Computed values

Within r2SCAN, KSbTe3O12·H2O (P1) is found to have a unit cell volume (20 atoms) of 257.4 Å³ and a volume per atom of 12.87 Å³. ringwoodite (Mg₂SiO₄) was studied in MACE-MPA-0+D3(BJ) (machine-learned potential), where its unit cell volume (Z = 8) equals 533.6 Å³. Within SevenNet-0 (machine-learned potential), Y₂NiAl₄Ge₂ (#139) is found to have a unit cell volume (18 atoms) of 336.7 Å³. Within LAK, Sr₄Bi₃ (#220) is found to have a unit cell volume of 1100 Å³ and a number of atoms in the cell of 28. Within Stillinger-Weber (force field), ordered Zn₀.₅Cd₀.₅Te (#115) is found to have a unit cell volume (4 atoms) of 124.2 Å³. Ti₃S (#167) was studied in rev-vdW-DF2, where its unit cell volume (hexagonal axes, Z = 6) equals 406.6 Å³. Ti6AuTe2 (P-62m) was studied in r2SCAN, where its unit cell volume equals 165.3 Å³ and its number of atoms in the cell equals 9. LiAgF₂ (#194) was studied in HSE06, where its unit cell volume equals 90.11 Å³ and its number of atoms in the cell equals 8. Within r2SCAN+rVV10, GeIrS (#29) is found to have a unit cell volume of 197.4 Å³ and a number of atoms in the cell of 12. Within PBEsol, KBaI₂Br (#123) is found to have a unit cell volume of 273.2 Å³, a number of formula units Z of 1 and a volume per atom of 54.65 Å³. NiPd₂Zn (#139) was studied in r2SCAN, where its unit cell volume (8 atoms) equals 107.4 Å³ and its volume per atom equals 13.43 Å³. In₄PAsSb₂ (#25) was studied in r2SCAN+D3(BJ), where its unit cell volume equals 243.9 Å³, its number of formula units Z equals 1 and its volume per atom equals 30.49 Å³.